Q: What does r2SCAN + spin-orbit coupling give for n-type conduction in scheelite-type sodium perrhenate?
A: The highest power factor normalised by the relaxation time at 300 K is 7.2 ×10¹⁰ W/(m K² s), the highest power factor normalised by the relaxation time at 600 K is 13 ×10¹⁰ W/(m K² s) and the highest power factor normalised by the relaxation time at 900 K is 16 ×10¹⁰ W/(m K² s).

Task: estimate the r2SCAN + spin-orbit coupling result for electrons in Sr2CdTeO6 (P21/c).
Answer: highest power factor normalised by the relaxation time at 600 K 7.5 ×10¹⁰ W/(m K² s) and highest power factor normalised by the relaxation time at 900 K 13 ×10¹⁰ W/(m K² s)

Task: estimate the HSE06 + spin-orbit coupling result for n-type conduction in monoclinic TeOF2 (P21, #4).
Answer: highest power factor normalised by the relaxation time at 300 K 5.8 ×10¹⁰ W/(m K² s), highest power factor normalised by the relaxation time at 600 K 13 ×10¹⁰ W/(m K² s) and highest power factor normalised by the relaxation time at 900 K 18 ×10¹⁰ W/(m K² s)

Q: What does r2SCAN + spin-orbit coupling give for valence-band holes in triclinic SrSb2F12 (P-1, #2) (remark: The holes are so heavy that they may hop rather than move in bands, which the calculation assumes)?
A: The highest power factor normalised by the relaxation time at 300 K is 6.4 ×10¹⁰ W/(m K² s), the highest power factor normalised by the relaxation time at 600 K is 6.8 ×10¹⁰ W/(m K² s) and the highest power factor normalised by the relaxation time at 900 K is 6.6 ×10¹⁰ W/(m K² s).

Task: estimate the r2SCAN + spin-orbit coupling result for n-type conduction in orthorhombic BaAuSeF (Cmme, #67).
Answer: maximum power factor divided by relaxation time at 300 K with a Seebeck coefficient magnitude of at least 100 μV/K 5.7 ×10¹⁰ W/(m K² s)

Q: What does r2SCAN + spin-orbit coupling give for valence-band holes in triclinic C6H10N3O6PZn (P-1, #2) (remark: The holes are so heavy that they may hop rather than move in bands, which the calculation assumes)?
A: The highest power factor normalised by the relaxation time at 300 K is 2.3 ×10¹⁰ W/(m K² s).

Q: What does hybrid DFT (HSE06) give for n-type conduction in triclinic Bi2O(SO4)2 (P-1, #2)?
A: The highest power factor normalised by the relaxation time at 300 K is 3.8 ×10¹⁰ W/(m K² s), the highest power factor normalised by the relaxation time at 600 K is 5.0 ×10¹⁰ W/(m K² s) and the highest power factor normalised by the relaxation time at 900 K is 5.6 ×10¹⁰ W/(m K² s).

Task: estimate the HSE06 + spin-orbit coupling result for n-type conduction in triclinic Ba2V2O7 (barium pyrovanadate) (P-1, #2) (remark: The electrons are so heavy that they may hop rather than move in bands, which the calculation assumes).
Answer: highest power factor normalised by the relaxation time at 300 K 0.82 ×10¹⁰ W/(m K² s), highest power factor normalised by the relaxation time at 600 K 1.1 ×10¹⁰ W/(m K² s) and highest power factor normalised by the relaxation time at 900 K 1.4 ×10¹⁰ W/(m K² s)

Q: What does r2SCAN + spin-orbit coupling give for electrons in PdF4 (Fdd2) (remark: The undoped crystal's own electrons and holes change the coefficient by 10 μV/K or more up to 10¹⁹ per cm³ at 900 K, and the second set's often at heavier doping and lower temperature too. Those values hang on the gap, and on giving electrons and holes the same relaxation time. r2SCAN usually makes a gap too narrow. HSE06 gives these bands a gap of 2.97 eV; The electrons are so heavy that they may hop rather than move in bands, which the calculation assumes)?
A: The highest power factor normalised by the relaxation time at 300 K is 18 ×10¹⁰ W/(m K² s), the highest power factor normalised by the relaxation time at 600 K is 20 ×10¹⁰ W/(m K² s) and the highest power factor normalised by the relaxation time at 900 K is 20 ×10¹⁰ W/(m K² s).

Q: What does r2SCAN + spin-orbit coupling give for n-type conduction in triclinic Sr(AsF6)F (P-1, #2)?
A: The highest power factor normalised by the relaxation time at 300 K is 4.0 ×10¹⁰ W/(m K² s), the highest power factor normalised by the relaxation time at 600 K is 10 ×10¹⁰ W/(m K² s) and the highest power factor normalised by the relaxation time at 900 K is 16 ×10¹⁰ W/(m K² s).

Q: What does HSE06 + spin-orbit coupling give for n-type conduction in monoclinic Hf3SnO8 (P2, #3)?
A: The highest power factor normalised by the relaxation time at 300 K is 4.5 ×10¹⁰ W/(m K² s), the highest power factor normalised by the relaxation time at 600 K is 14 ×10¹⁰ W/(m K² s) and the highest power factor normalised by the relaxation time at 900 K is 25 ×10¹⁰ W/(m K² s).

Q: What does HSE06 + spin-orbit coupling give for valence-band holes in tetragonal Sr2Cu2ZnO2S2 (I4/mmm, #139)?
A: The maximum power factor divided by relaxation time at 300 K with a Seebeck coefficient magnitude of at least 100 μV/K is 7.9 ×10¹⁰ W/(m K² s).

Q: What does HSE06 + spin-orbit coupling give for n-type conduction in monoclinic Be2Ge2AsP3 (C2, #5)?
A: The highest power factor normalised by the relaxation time at 300 K is 7.1 ×10¹⁰ W/(m K² s), the highest power factor normalised by the relaxation time at 600 K is 28 ×10¹⁰ W/(m K² s) and the highest power factor normalised by the relaxation time at 900 K is 60 ×10¹⁰ W/(m K² s).

Q: What does hybrid DFT (HSE06) give for n-type conduction in cubic TbCu4In (F-43m, #216)?
A: The highest power factor normalised by the relaxation time at 300 K is 3.5 ×10¹⁰ W/(m K² s), the highest power factor normalised by the relaxation time at 600 K is 17 ×10¹⁰ W/(m K² s) and the highest power factor normalised by the relaxation time at 900 K is 40 ×10¹⁰ W/(m K² s).

Q: What does r2SCAN + spin-orbit coupling give for valence-band holes in B1 lanthanum nitride (remark: The undoped crystal's own electrons and holes change the coefficient by 10 μV/K or more up to 10¹⁹ per cm³ at 300 K, up to 10²⁰ at 600 K and up to 10²⁰ at 900 K, and the second set's often at heavier doping and lower temperature too. Those values, of which some even have their sign reversed, hang on the gap, and on giving electrons and holes the same relaxation time. r2SCAN usually makes a gap too narrow. HSE06 gives these bands a gap of 0.65 eV)?
A: The highest power factor normalised by the relaxation time at 300 K is 17 ×10¹⁰ W/(m K² s), the highest power factor normalised by the relaxation time at 600 K is 60 ×10¹⁰ W/(m K² s) and the highest power factor normalised by the relaxation time at 900 K is 110 ×10¹⁰ W/(m K² s).

Q: What does r2SCAN + spin-orbit coupling give for n-type conduction in tetragonal Ag2BeSiTe4 (I-4, #82)?
A: The highest power factor normalised by the relaxation time at 300 K is 5.2 ×10¹⁰ W/(m K² s), the highest power factor normalised by the relaxation time at 600 K is 16 ×10¹⁰ W/(m K² s) and the highest power factor normalised by the relaxation time at 900 K is 27 ×10¹⁰ W/(m K² s).